Calculated properties

formula & symmetry & system & theory & lowest zone-center optical phonon frequency (negative if imaginary) [1/cm] \\
\hline
Ga2SeTe2 & R-3m, rhombohedral & using the Sb2SeTe2 cell parameters & rVV10 & -121.7 \\